Simulation summary

When Cs<sub>3</sub>VSe<sub>4</sub> in #217 is calculated with DFT-PBE, the density is 3.85 g/cm³, the energy above competing phases is -90 meV/atom and the cohesive energy is 3.32 eV/atom.